## tetragonal LaPS₄ (space group I4₁/acd), Hf on the La site (Hf_La), position 8a, x/a = 0, y/b = 0.25, z/c = 0.38
HSE06 hybrid DFT results
remark: further charges may be stable
(−/+) level relative to the valence band maximum: 2.62 eV
(−/+) level's depth below the conduction band minimum: 0.91 eV

## CaMgSe2 (space group R-3m), Al on Mg's site
HSE06 hybrid DFT results
(0/+) level relative to the valence band maximum: 2.53 eV
(0/+) level's depth below the conduction band minimum: 0.83 eV
(−/0) level relative to the valence band maximum: 2.74 eV
(−/0) level's depth below the conduction band minimum: 0.62 eV

## baddeleyite (ZrO₂), C on the Zr site (C_Zr)
HSE06 hybrid DFT results
(+/2+) level relative to the valence band maximum: 0.71 eV
(+/2+) level's depth below the conduction band minimum: 4.54 eV
(0/+) level relative to the valence band maximum: 0.80 eV
(0/+) level's depth below the conduction band minimum: 4.46 eV

## hexagonal Li3P (space group P63/mmc), O on P's site
HSE06 hybrid DFT results
(0/+) level relative to the valence band maximum: 1.27 eV
(0/+) level's depth below the conduction band minimum: 0.04 eV

## hexagonal ScAlCO (space group P6₃mc), Mg on the Al site (Mg_Al)
r2SCAN with HSE06 band edges results
remark: further charges may be stable
(−/0) level relative to the valence band maximum: 0.29 eV
(−/0) level's depth below the conduction band minimum: 1.89 eV

## BiIrSe (space group P213), Cl on Se's site
r2SCAN with HSE06 band edges results
remark: further charges may be stable
(0/+) level relative to the valence band maximum: 1.17 eV
(0/+) level's depth below the conduction band minimum: 0.01 eV

## zircon-type HfSiO₄, H-Y pair (Hᵢ–Y_Hf)
HSE06 hybrid DFT results
(0/+) level relative to the valence band maximum: 0.03 eV
(0/+) level's depth below the conduction band minimum: 7.21 eV
(2−/0) level relative to the valence band maximum: 5.12 eV
(2−/0) level's depth below the conduction band minimum: 2.12 eV

## tetragonal AgAl₃As₂Se₂ (space group P-4m2), H in an interstitial position (Hᵢ)
r2SCAN with HSE06 band edges results
(−/+) level relative to the valence band maximum: 0.99 eV
(−/+) level's depth below the conduction band minimum: 1.07 eV

## M-YTaO₄ (space group C2/c), Co on the Ta site (Co_Ta)
r2SCAN with HSE06 band edges results
(−/0) level relative to the valence band maximum: 1.36 eV
(−/0) level's depth below the conduction band minimum: 4.35 eV

## scheelite-type ZrGeO₄, Sb on the Ge site (Sb_Ge)
r2SCAN with HSE06 band edges results
remark: further charges may be stable
(−/+) level relative to the valence band maximum: 4.17 eV
(−/+) level's depth below the conduction band minimum: 1.61 eV

## triclinic Ba₂YAlSe₅ (space group P-1), Zr on the Y site (Zr_Y)
r2SCAN+rVV10 with HSE06 band edges results
remark: further charges may be stable
(0/+) level relative to the valence band maximum: 1.91 eV
(0/+) level's depth below the conduction band minimum: 0.62 eV

## Ho2Si4CN6 (space group P21/c), P on C's site
r2SCAN with HSE06 band edges results
remark: further charges may be stable; 4f levels left out
(0/+) level relative to the valence band maximum: 3.80 eV
(0/+) level's depth below the conduction band minimum: 0.62 eV

## rhombohedral BaPbF₆ (space group R-3), F self-interstitial (Fᵢ)
HSE06 hybrid DFT results
(0/+) level relative to the valence band maximum: 1.47 eV
(0/+) level's depth below the conduction band minimum: 3.90 eV
(−/0) level relative to the valence band maximum: 2.35 eV
(−/0) level's depth below the conduction band minimum: 3.01 eV

## hexagonal diamond Si, Si self-interstitial (Siᵢ)
r2SCAN with HSE06 band edges results
remark: further charges may be stable
(0/2+) level relative to the valence band maximum: 0.33 eV
(0/2+) level's depth below the conduction band minimum: 0.64 eV

## monoclinic Hg₂Ge₂AsP₃ (space group C2), Ge antisite on the Hg site (Ge_Hg)
r2SCAN with HSE06 band edges results
(+/2+) level relative to the valence band maximum: 0.48 eV
(+/2+) level's depth below the conduction band minimum: 0.01 eV
(0/+) level relative to the valence band maximum: 0.49 eV
(0/+) level's depth below the conduction band minimum: 0.00 eV

## half-Heusler DyNiBi, O on the Bi site (O_Bi)
r2SCAN with HSE06 band edges results
remark: 4f levels left out
(−/0) level relative to the valence band maximum: 0.10 eV
(−/0) level's depth below the conduction band minimum: 0.20 eV

## tetragonal MgZnSe₂ (space group I-42d), Zn antisite on the Se site (Zn_Se)
HSE06 hybrid DFT results
(2+/4+) level relative to the valence band maximum: 0.28 eV
(2+/4+) level's depth below the conduction band minimum: 2.78 eV
(+/2+) level relative to the valence band maximum: 1.74 eV
(+/2+) level's depth below the conduction band minimum: 1.32 eV
(0/+) level relative to the valence band maximum: 1.82 eV
(0/+) level's depth below the conduction band minimum: 1.24 eV

## Y₃Al₅O₁₂ garnet, Cr on the Y site (Cr_Y)
HSE06 hybrid DFT results
remark: further charges may be stable
(0/+) level relative to the valence band maximum: 1.18 eV
(0/+) level's depth below the conduction band minimum: 5.13 eV
(−/0) level relative to the valence band maximum: 3.84 eV
(−/0) level's depth below the conduction band minimum: 2.46 eV

## chalcopyrite CuAlSe₂, F on the Se site (F_Se)
HSE06 hybrid DFT results
(−/+) level relative to the valence band maximum: 1.64 eV
(−/+) level's depth below the conduction band minimum: 0.64 eV

## strontianite (SrCO3) (space group Pnma), O vacancy, site 8d at 0.09 0.03 0.82
r2SCAN with HSE06 band edges results
(+/2+) level relative to the valence band maximum: 1.49 eV
(+/2+) level's depth below the conduction band minimum: 4.95 eV
(0/+) level relative to the valence band maximum: 2.48 eV
(0/+) level's depth below the conduction band minimum: 3.97 eV
(−/0) level relative to the valence band maximum: 5.61 eV
(−/0) level's depth below the conduction band minimum: 0.83 eV

## orthorhombic MgCrO₄ (space group Cmcm), O self-interstitial (Oᵢ)
HSE06 hybrid DFT results
(+/2+) level relative to the valence band maximum: 0.08 eV
(+/2+) level's depth below the conduction band minimum: 3.71 eV
(0/+) level relative to the valence band maximum: 1.17 eV
(0/+) level's depth below the conduction band minimum: 2.61 eV

## SrAl2Sb2O7 (space group R32), Li on Sr's site
r2SCAN with HSE06 band edges results
remark: further charges may be stable
(−/0) level relative to the valence band maximum: 1.24 eV
(−/0) level's depth below the conduction band minimum: 3.14 eV

## lisiguangite (BiCuPtS₃), F on the S site (F_S), position 4a, x/a = 0.24, y/b = 0.13, z/c = 0.91
r2SCAN with HSE06 band edges results
(−/+) level relative to the valence band maximum: 0.93 eV
(−/+) level's depth below the conduction band minimum: 0.34 eV

## M-HoTaO₄, Ta self-interstitial (Taᵢ)
DD-RSH-CAM results
remark: further charges may be stable; 4f levels left out
(−/0) level relative to the valence band maximum: 5.47 eV
(−/0) level's depth below the conduction band minimum: 1.50 eV

## rhombohedral KDyS₂ (space group R-3m), P on the S site (P_S)
r2SCAN+rVV10 with HSE06 band edges results
remark: 4f levels left out
(−/0) level relative to the valence band maximum: 1.28 eV
(−/0) level's depth below the conduction band minimum: 1.93 eV

## tetragonal CuAlSnSe₄ (space group I-4), Ga on the Sn site (Ga_Sn)
r2SCAN+rVV10 with HSE06 band edges results
(−/0) level relative to the valence band maximum: 0.07 eV
(−/0) level's depth below the conduction band minimum: 1.52 eV

## hexagonal RbMgF3 (space group P63/mmc), Rb vacancy, site 4f at 1/3 2/3 0.1
r2SCAN with HSE06 band edges results
remark: further charges may be stable
(−/0) level relative to the valence band maximum: 2.62 eV
(−/0) level's depth below the conduction band minimum: 6.68 eV

## Ge, Ga at a substitutional site (Ga_Ge)
HSE06 hybrid DFT results
(−/0) level relative to the valence band maximum: 0.01 eV
(−/0) level's depth below the conduction band minimum: 0.75 eV
lab value: Ge (Fd-3m): defect level above the valence band 10.8 meV (for Ga, acceptor, ground state), defect level above the valence band 11 meV, or 0.011 eV (for Ga, acceptor, approximate)

## tetragonal KAgO (space group I4/mmm), O self-interstitial (Oᵢ)
HSE06 hybrid DFT results
(−/0) level relative to the valence band maximum: 1.36 eV
(−/0) level's depth below the conduction band minimum: 1.58 eV

## GaAs, O-Ga pair (O_As–Ga_As)
HSE06 hybrid DFT results
(0/+) level relative to the valence band maximum: 0.29 eV
(0/+) level's depth below the conduction band minimum: 1.06 eV
(−/0) level relative to the valence band maximum: 0.49 eV
(−/0) level's depth below the conduction band minimum: 0.86 eV

## alpha-NbO₂, O vacancy (V_O), at (0.12, 0.01, 0.26), Wyckoff 16f
HSE06 hybrid DFT results
remark: further charges may be stable; The perfect crystal gains by a distortion that a defect or a carrier set off in another calculation, so it is probably unstable at 0 K, and these numbers are for the undistorted form
(2−/−) level relative to the valence band maximum: 1.38 eV
(2−/−) level's depth below the conduction band minimum: 0.11 eV

## Y2ZnO4 (space group C2/m), interstitial Zn
HSE06 hybrid DFT results
remark: further charges may be stable
(0/2+) level relative to the valence band maximum: 2.62 eV
(0/2+) level's depth below the conduction band minimum: 2.01 eV